Computed values

[r2SCAN meta-GGA] SrFeO2F in P4/mmm: magnetic moment per formula unit = 0.00 μB
[r2SCAN meta-GGA] Li2SiSeS4 in #62: magnetic moment per formula unit = 0.00 μB
[r2SCAN meta-GGA] Sc2Si4O11 in #15: magnetic moment per formula unit = 0.00 μB
[DFT (PBE)] Co2Pt3Al5 in #65 (remark: another spin order may be lower): magnetic moment per formula unit = 1.64 μB
[HSE06 hybrid DFT] CuCd2GaTe4 in #82: magnetic moment per formula unit = 0.00 μB
[r2SCAN meta-GGA] Sr2FeO3 in Immm: magnetic moment per formula unit = 0.00 μB
[r2SCAN meta-GGA] LaPdSb in F-43m: magnetic moment per formula unit = 0.00 μB
[r2SCAN+rVV10] MnCoSb2 in #164: magnetic moment per formula unit = 4.34 μB
[r2SCAN+rVV10] KBaMg3As3 in #129: magnetic moment per formula unit = 0.00 μB
[r2SCAN+rVV10] TcF6 in #166: magnetic moment per formula unit = 0.00 μB
[HSE06 hybrid DFT] SrLa2Se2S2 in I212121: magnetic moment per formula unit = 0.00 μB
[r2SCAN+rVV10] Ni8In4TaTe8 in #194: magnetic moment per formula unit = 0.00 μB
[r2SCAN meta-GGA] Rb2CuCl2Br2 in #64 (remark: other calculations of this phase find no net moment): magnetic moment per formula unit = 1.00 μB
[DFT (PBEsol)] FrRuF6 in #166 (remark: other calculations of this phase find no net moment): magnetic moment per formula unit = 3.00 μB
[r2SCAN+rVV10] HgRuBr2F4 in #12: magnetic moment per formula unit = 0.00 μB
[WC] YCo3 in R-3m: magnetic moment per formula unit = 3.47 μB